Within r2SCAN, barium technetium oxide (Ba3Tc2O9) (R-3m) is found to have a mean field temperature of 399 K, a Curie Weiss temperature of 399 K and a magnon bandwidth of 429 meV.

Within r2SCAN, barium ruthenium oxide (Ba2Ru3O8) (C2/m) is found to have a mean field temperature of 413 K, a magnon bandwidth of 136 meV and a slowest magnon speed of 3.5 km/s.

Within r2SCAN+U, Cs1 Mo1 O8 P2 (P2_1/c) is found to have a mean field temperature of 7.2 K, a Curie Weiss temperature of -5.8 K, a magnon bandwidth of 4.1 meV, a fastest magnon speed of 2.6 km/s and a slowest magnon speed of 0.26 km/s.

potassium molybdenum fluoride (K2MoF5) (C2/c) was studied in r2SCAN+U, where its mean field temperature equals 9.9 K, its Curie Weiss temperature equals -9.2 K, its magnon bandwidth equals 1.8 meV and its fastest magnon speed equals 1.1 km/s.